DFT results

monoclinic Mo2LaSbO9 in C2/c was studied in r²SCAN, where its number of electrons in occupied 5d states per La atom equals 1.0, its lanthanum 5d band centre (filled states only, valence band top at zero) equals -3.29 eV, its number of electrons in occupied 4f states per La atom equals 0.2, its lanthanum 4f band centre (filled states only, valence band top at zero) equals -2.31 eV, its number of electrons in occupied 4d states per Mo atom equals 3.4 and its molybdenum 4d band centre (filled states only, valence band top at zero) equals -4.17 eV. Within r²SCAN+rVV10, triclinic C2H6Cl3O2Ta in P-1 is found to have a number of electrons in occupied 2p states per O atom of 4.7, an oxygen 2p band centre (filled states only, valence band top at zero) of -3.84 eV, a number of electrons in occupied 3p states per Cl atom of 5.4 and a chlorine 3p band centre (filled states only, valence band top at zero) of -1.38 eV. Within r²SCAN+rVV10, rhombohedral DyPr3Tl4S8 in R-3m is found to have a number of electrons in occupied 6s states per Tl atom of 1.9, a thallium 6s band centre (filled states only, valence band top at zero) of -4.50 eV, a number of electrons in occupied 6p states per Tl atom of 0.9, a number of electrons in occupied 5d states per Pr atom of 1.8, a number of electrons in occupied 5d states per Dy atom of 1.8 and a number of electrons in occupied 3p states per S atom of 4.7. Within r²SCAN, orthorhombic AlTi5 in Cmmm is found to have a number of electrons in occupied 3d states per Ti atom of 2.9, a centroid of the occupied Ti 3d PDOS (E_F = 0) of -1.30 eV, a number of electrons in occupied 3p states per Al atom of 2.7 and a centroid of the occupied Al 3p PDOS (E_F = 0) of -2.45 eV.